DFT results

Compound; Symmetry; Functional; Result
LaCeHgO2; I4mm; DFT-r2SCAN; "(V_xx − V_yy)/V_zz at the La site 0.00; (V_xx − V_yy)/V_zz at the O site 0.64"
NiIr2Cu; P4mm; DFT-r2SCAN; "(V_xx − V_yy)/V_zz at the Ni site 0.00; copper electric field gradient (V_zz) 0.79 ×10²¹ V/m²; (V_xx − V_yy)/V_zz at the Cu site 0.00"
TaNi3Se4; P-43m; DFT-r2SCAN; "(V_xx − V_yy)/V_zz at the Ni site 0.00; absolute value of the nuclear quadrupole coupling constant of nickel 9.28 MHz; tantalum electric field gradient (V_zz) 0.00 ×10²¹ V/m²; selenium electric field gradient (V_zz) -11.8 ×10²¹ V/m²"
Zr4CSb2P; P-3m1; DFT-r2SCAN; (V_xx − V_yy)/V_zz at the P site 0.00
SrCa; Pmmn; DFT-r2SCAN; "(V_xx − V_yy)/V_zz at the Sr site 0.50; (V_xx − V_yy)/V_zz at the Ca site 0.89"
BaPdPu2S4; Cmcm; DFT-r2SCAN; (V_xx − V_yy)/V_zz at the Ba site 0.38
Cs2HgPdF6; I4/mmm; DFT-r2SCAN; (V_xx − V_yy)/V_zz at the Cs site 0.00
La2YSc; C2/m; DFT-r2SCAN; "(V_xx − V_yy)/V_zz at the La site 0.67; (V_xx − V_yy)/V_zz at the Y site 0.01"
Ba6IrO2; C2/m; r²SCAN+rVV10; (V_xx − V_yy)/V_zz at the O site 0.20
LaRhPt; Imma; DFT-r2SCAN; "(V_xx − V_yy)/V_zz at the La site 1; absolute value of the nuclear quadrupole coupling constant of lanthanum 7.80 MHz; position of the highest-frequency peak in the lanthanum NQR spectrum 1.49 MHz; rhodium electric field gradient (V_zz) -9.09 ×10²¹ V/m²; (V_xx − V_yy)/V_zz at the Rh site 0.04"
Na4SrHg3F12; Im-3; DFT-r2SCAN; (V_xx − V_yy)/V_zz at the F site 0.21
lithium tetrafluoroaurate (LiAuF4); C2/c; DFT-r2SCAN; "(V_xx − V_yy)/V_zz at the Li site 0.95; absolute value of the nuclear quadrupole coupling constant of lithium 0.039 MHz; position of the highest-frequency peak in the lithium NQR spectrum 0.022 MHz"